Simulation summary

| formula | symmetry | system | functional | result |
|---|---|---|---|---|
| ZrTiO4 | P2/c | Zr 3d5/2 core level | DFT-HSE06 | binding energy from the valence band top 178.15 eV |
| pseudowollastonite-type strontium metasilicate | - | Si 2p level, reference: silicon, in space group 227 | DFT-r2SCAN | binding energy from the valence band top 99.38 eV; binding energy shift 0.59 eV; initial state part of the shift -1.82 eV; screening part of the shift 2.41 eV |
| orthorhombic gallium vanadate | #63 | Ga 2p level, reference: gallium, in space group 64 | DFT-r2SCAN | binding energy from the valence band top 1115.28 eV; binding energy shift -1.12 eV; initial state part of the shift -3.13 eV; screening part of the shift 2.02 eV |
| tetragonal In₂TeS₂ | #109 | Te 3d5/2 level | DFT-HSE06 | binding energy from the valence band top 568.47 eV |
| magnesium oxide | - | O 1s level | DFT-HSE06 | binding energy from the valence band top 526.76 eV |
| rhombohedral Bi₂GeS₄ | #166 | S 2p3/2 level | DFT-HSE06 | binding energy from the valence band top 160.30 eV |
| WO3 | Pm-3m | W 4f core level, reference: tungsten, in space group 229 | DFT-r2SCAN | binding energy from the valence band top 33.27 eV; binding energy shift 1.87 eV; initial state part of the shift 0.79 eV; screening part of the shift 1.09 eV |
| cation-ordered rock-salt lithium orthoniobate | - | O 1s level, reference: IrO2, in space group 136 | DFT-r2SCAN | binding energy from the valence band top 527.71 eV; binding energy shift -2.29 eV; initial state part of the shift -3.95 eV; screening part of the shift 1.66 eV |
| hexagonal boron nitride | #194 | N 1s level, reference: TiN, in space group 225 | DFT-r2SCAN | binding energy from the valence band top 396.84 eV; binding energy shift -0.33 eV; initial state part of the shift -2.66 eV; screening part of the shift 2.34 eV |
| SiSe2 | P21/c | Si 2p core level, reference: silicon, in space group 227 | DFT-r2SCAN | binding energy from the valence band top 100.17 eV; binding energy shift 1.38 eV; initial state part of the shift 0.90 eV; screening part of the shift 0.48 eV |
| gadolinium titanate pyrochlore | - | O 1s level, reference: IrO2, in space group 136 | DFT-r2SCAN | binding energy from the valence band top 527.68 eV; binding energy shift -2.32 eV; initial state part of the shift -3.46 eV; screening part of the shift 1.14 eV |
| SrIn2O4 | Pnma | O 1s core level, reference: IrO2, in space group 136 | DFT-r2SCAN | binding energy from the valence band top 527.69 eV; binding energy shift -2.31 eV; initial state part of the shift -3.65 eV; screening part of the shift 1.34 eV |